Computed values

Formula, Symmetry, Case, Method, Remark, Result
orthorhombic CsCuO, "Cmcm, orthorhombic", (110) slab, r2SCAN+U, -, surface ionisation energy 2.05 eV
rhombohedral Ca₃CuZn₈, "R3m, rhombohedral", -, r²SCAN, -, real part ε_1 of the complex permittivity for 633 nm light -13; imaginary part of the dielectric function at 633 nm 18
rhombohedral K₄SrBr₆, "R3̄c, rhombohedral", -, r2SCAN+rVV10, -, effective hole mass parallel to the ab plane 5.2 m₀; hole effective mass along c 30 m₀
Ti5Pt5Ge3Si2, R3m, -, r²SCAN, -, ΔE_f -1.01 eV/atom
monoclinic Sb₂SO₅, "Cm, monoclinic", at a pressure of 5 GPa, PBEsol+D3, -, calculated bandgap 2.07 eV
monoclinic Li₂Mo(PO₄)₂, "Cc, monoclinic", -, r2SCAN+U, -, magnetic moment 0.15 μB per atom
BaAg₂(011)/K₂PtS₂(011) stack, -, -, r2SCAN+rVV10 with HSE06 band edges, this method failed a lab check: a barrier's change between two metals on one substrate, n-type SBH 0.52 eV; p-type SBH 1.89 eV
triclinic PdPS₄, "P1̄, triclinic", -, r2SCAN+rVV10, -, free-carrier plasma frequency 1.63 eV; rms band velocity at the Fermi level 2.01 ×10⁵ m/s; ρ_0λ product 42.3 ×10⁻¹⁶ Ω m²; lowest plasma frequency ω_p 0.76 eV; maximum plasma energy ħω_p 2.19 eV; product of bulk resistivity and mean free path (ρ_0λ) along the optimal axis 26.8 ×10⁻¹⁶ Ω m²
monoclinic CaNi₂Sn₂, "C2/m, monoclinic", -, r²SCAN, -, N(E_F) with SOC 0.56 per eV per atom
monoclinic Si₂Se₃S, "Cm, monoclinic", P at the Si position, r2SCAN+rVV10 with HSE06 band edges, -, ZPL of the conduction-band-to-defect transition (initial charge state +1) 1.51 eV; structural relaxation energy after a defect of charge +1 captures an electron 0.42 eV; average phonon energy for electron capture in charge state +1 32 meV; Huang–Rhys factor (lower bound) for electron capture in the +1 charge state 13.1; classical electron capture barrier for charge state +1 0.71 eV; PL band maximum ħω_max for radiative capture of a CBM electron in charge state +1 1.09 eV
tetragonal ZrSb₄O₁₂, "I4/mmm, tetragonal", -, r²SCAN, -, V_zz(Zr) -3.83 ×10²¹ V/m²; electric field gradient asymmetry η at the zirconium nucleus 0.00; Zr quadrupolar coupling constant C_Q (absolute value) 16.3 MHz; highest Zr NQR frequency 4.88 MHz; V_zz(Sb) -11.9 ×10²¹ V/m²; electric field gradient asymmetry η at the antimony nucleus 0.58
monoclinic Nb₂Te₃, "C2/m, monoclinic", 300 K, r2SCAN+rVV10, "metallic, and in good metals electrons carry most of the heat; the lattice part leaves out scattering by electrons, so may be too high", lattice heat conductivity 2.4 W m-1 K-1; lattice thermal conductivity κ_l in the absence of isotopic disorder 2.4 W m-1 K-1; lattice thermal conductivity at a grain size of 100 nm 1.7 W m-1 K-1; phonon thermal diffusivity 1.5 mm²/s; constant-volume volumetric heat capacity ρc_v 1.60 MJ/(m³ K); heat-capacity-weighted relative anharmonic linewidth (% of phonon frequency) 1.6